DFT results

r2SCAN+rVV10 shifted to the HSE06 gap run on Ca2Sr2As2O (I4/mmm) finished: long-wavelength index of refraction = 2.59, ε_∞ = 6.73, optical constant n at 589 nm = 2.92, birefringence Δn at long wavelengths = 0.078, birefringence (λ = 589 nm) = 0.130, E_onset (direct absorption, α = 1/μm) = 1.79 eV
r2SCAN+U shifted to the HSE06 gap run on NiFe5O8 (C2/m) finished: long-wavelength index of refraction = 2.39, ε_∞ = 5.71, optical constant n at 589 nm = 2.46, birefringence Δn at long wavelengths = 0.128, birefringence (λ = 589 nm) = 0.251, E_onset (direct absorption, α = 1/μm) = 1.35 eV
r2SCAN+U shifted to the HSE06 gap run on Ba4Y2Fe2O11 (Pmc21) finished: long-wavelength index of refraction = 2.13, ε_∞ = 4.52, optical constant n at 589 nm = 2.33, birefringence Δn at long wavelengths = 0.108, birefringence (λ = 589 nm) = 0.150, E_onset (direct absorption, α = 1/μm) = 2.23 eV
r2SCAN+U shifted to the HSE06 gap run on FeCo3Sr6O12 (C2) finished: long-wavelength index of refraction = 2.07, ε_∞ = 4.30, optical constant n at 589 nm = 2.17, birefringence Δn at long wavelengths = 0.205, birefringence (λ = 589 nm) = 0.269, E_onset (direct absorption, α = 1/μm) = 2.86 eV
r2SCAN shifted to the HSE06 gap run on CuLa5S8 (I-4) finished: long-wavelength index of refraction = 2.60, ε_∞ = 6.78, optical constant n at 589 nm = 2.79, birefringence Δn at long wavelengths = 0.032, birefringence (λ = 589 nm) = 0.061, E_onset (direct absorption, α = 1/μm) = 2.58 eV
r2SCAN shifted to the HSE06 gap run on perovskite ScEuO3 finished: long-wavelength index of refraction = 2.08, ε_∞ = 4.33, optical constant n at 589 nm = 2.17, birefringence Δn at long wavelengths = 0.038, birefringence (λ = 589 nm) = 0.068, Abbe no. = 13
r2SCAN+rVV10 shifted to the HSE06 gap run on Rb2NbS3 (P-1) finished: long-wavelength index of refraction = 2.10, ε_∞ = 4.40, optical constant n at 589 nm = 2.33, birefringence Δn at long wavelengths = 0.225, birefringence (λ = 589 nm) = 0.385, E_onset (direct absorption, α = 1/μm) = 2.15 eV
r2SCAN+U shifted to the HSE06 gap run on Ti2Cr3La3Ba2O15 (Cmmm) finished: long-wavelength index of refraction = 2.27, ε_∞ = 5.14, optical constant n at 589 nm = 2.35, birefringence Δn at long wavelengths = 0.029, birefringence (λ = 589 nm) = 0.044, Abbe no. = 18